DFT results

At the r²SCAN+rVV10 level, the (110) facet of zinc-blende Ge0.5Si0.5 (atoms: as cut, against: water) shows a surface semilocal IP of 5.24 eV, an E_vac − E_CBM (semilocal DFT) of 4.52 eV, a CBM energy above the H⁺/H₂ level at pH 7 (non-hybrid DFT) of -0.49 eV, a VBM depth below the O₂/H₂O level at pH 7 (semi-local functional) of -0.01 eV and a limiting overpotential available for splitting neutral water from non-hybrid DFT of -0.49 eV. At the r²SCAN level, GaNbSb in P4/nmm shows a λ_dip (reflectance) of 600 nm and a minimum reflectance of the dip of 39 %.